Computed values

Formula  Symmetry  Case  Method  Remark  Result
monoclinic BiLaS₃  No. 11  -  HSE06 + spin-orbit coupling  -  intrinsic Seebeck coefficient along the direction of highest electrical conductivity at 900 K -547 uV/K; S (undoped, second-best conducting axis, 900 K) 201 uV/K; intrinsic S at T = 900 K along the principal axis with the smallest σ 71 uV/K
tetragonal AsNa₂PZn₂  No. 115  -  rMGGAC  -  calculated bandgap 1.51 eV
Sc6SiGeS4  Pmmm  1 + 1 superlattice  HSE12+SOC  -  atomic volume 18.6 Å³/atom
MoAs  I41md  -  r2SCAN  -  calculated bandgap 0.00 eV
hexagonal Mn₃Nb₂Ni  No. 194  -  r²SCAN + spin-orbit coupling  -  magnetic anisotropy energy density 1.35 MJ/m³
monoclinic GeLi₄O₆Tc  No. 5  -  r²SCAN shifted to the HSE06 gap  -  direct absorption onset at α = 1 μm⁻¹ 3.46 eV; calculated absorption onset relative to the band gap 0.11 eV; direct absorption onset at α = 10 μm⁻¹ 3.70 eV; coefficient of direct absorption for 589 nm light 0.00 per μm; ideal PCE at 0.5 μm absorber thickness (direct transitions only) 1.3 %
orthorhombic Cu₂SSe₂Si  No. 36  -  r2SCAN  signs depend on the cell's orientation  second-harmonic generation coefficient d31 -29.7 pm/V; second-harmonic generation coefficient d32 -21.9 pm/V; second-harmonic generation coefficient d33 21.0 pm/V
K2CdGe2O6  C2221  -  r2SCAN  -  distance between the nearest germanium and oxygen atoms 1.72 Å; distance between the nearest cadmium and oxygen atoms 2.15 Å; distance between the nearest potassium and oxygen atoms 2.65 Å
Pnma PdSi(111) on R-3m AgInO2(01-12)  -  -  r²SCAN+rVV10  -  minimum distance across the interface d_min 1.67 Å; interfacial dipole energy 0.40 eV
tetragonal BHfNiRu₂  No. 123  -  r2SCAN  -  magnetisation μ0M 0.17 T; degree of spin polarisation at the Fermi energy -68 %
tetragonal SnTe₂ (tin ditelluride)  No. 139  -  r²SCAN+rVV10  -  atomic volume 31.4 Å³/atom
hexagonal Rh₆Sb₄Sr  No. 187  -  r2SCAN  -  unscreened Drude plasma energy 3.01 eV; lowest principal unscreened plasma frequency 2.93 eV; lowest plasmon energy 17.77 eV; solar absorptivity of the opaque material 47 %; daylight transmittance of a 10 nm film 22 %; spectral width of the indefinite-permittivity range 0.00 eV
Au3Al  Immm  -  r2SCAN  -  absorption cross section per unit volume of a small sphere in water from 400 to 700 nm 19 μm²/μm³; absorption cross section per unit volume of a small sphere in water from 700 to 1350 nm 3.3 μm²/μm³
V2Co9Al  P4/mmm  -  r2SCAN  -  total magnetic moment per atom 0.66 μB/atom
Hf3Au4Sn4  I-42m  -  r2SCAN  -  effective mass of holes in the a–b plane 0.30 m_e
trigonal Cl₆GeTlY  No. 149  -  PBEsol  -  E_form -1.57 eV atom⁻¹
tetragonal BaMn₂NdO₆  No. 123  -  r²SCAN+U  -  ε2^inter(3 eV) 0.91; ε2^inter(5 eV) 4.9
orthorhombic GeHfTe₄  No. 36  n-type carriers  r²SCAN + spin-orbit coupling  The undoped crystal's own electrons and holes change the coefficient by 10 μV/K or more up to 10¹⁸ per cm³ at 600 K and up to 10¹⁹ at 900 K, and the second set's often at heavier doping and lower temperature too. Those values hang on the gap, and on giving electrons and holes the same relaxation time. r2SCAN usually makes a gap too narrow. HSE06 gives these bands a gap of 0.64 eV  absolute Seebeck coefficient S(T = 900 K) at doping level N = 1e+18 cm⁻³ -28 uV/K; absolute Seebeck coefficient S(T = 900 K) at doping level N = 1e+19 cm⁻³ -209 uV/K; absolute Seebeck coefficient S(T = 900 K) at doping level N = 1e+20 cm⁻³ -258 uV/K; absolute Seebeck coefficient S(T = 900 K) at doping level N = 1e+21 cm⁻³ -102 uV/K
In0.25Sc0.75TaO4  P2/c  random alloy  r2SCAN  -  atomic volume 11.8 Å³/atom
trigonal SZr₂  No. 164  chlorine-on-sulfur substitution, 1 in every 9 substituted  HSE06  doubtful  substitution energy 2.14 eV
triclinic Br₂NbS₂  No. 2  -  r²SCAN + spin-orbit coupling  -  intrinsic Seebeck coefficient along the direction of highest electrical conductivity at 900 K -846 uV/K; S (undoped, second-best conducting axis, 900 K) -136 uV/K; intrinsic S at T = 900 K along the principal axis with the smallest σ 282 uV/K
orthorhombic AuCa₂Pd₂  No. 71  -  r2SCAN  -  nearest-neighbour Pd–Pd distance 2.66 Å; distance between the nearest palladium and gold atoms 2.73 Å; distance between the nearest calcium and palladium atoms 2.91 Å
MgB2C2  Cmce  Sm on Mg's site, site 8f at 0 0.22 0.49  r²SCAN with HSE06 band edges  4f levels left out  E(+/0) - E_VBM 1.38 eV; E_CBM - E(+/0) 0.51 eV
SrZrSO6  P312  -  r2SCAN  -  density 4.326 g/cc; avg. NN distance rNN 1.822 Å; unit-cell parameter a 5.120 Å; cell length c 5.189 Å; avg. NN distance at the S site (6 neighbors) 1.682 Å